Simulation summary

1. BaIrO5 (space group P-1, no. 2): DFT-r2SCAN stabilisation energy of the lowest-energy order found (collinear or non-collinear) with respect to the candidate's own magnetic order 0.0 meV per magnetic atom, non-collinear energy gain ΔE at fixed cell and atomic positions 0.0 meV per magnetic atom, noncollinear stabilization energy relative to the most stable collinear configuration 0.0 meV per magnetic atom, noncoplanar stabilization energy relative to the most stable coplanar or collinear spin configuration 0.0 meV per magnetic atom, ΔE = E(FM) − E(lowest order, noncollinear included) 30 meV per magnetic atom, magnetisation μ₀M with spins free to rotate 0.00 T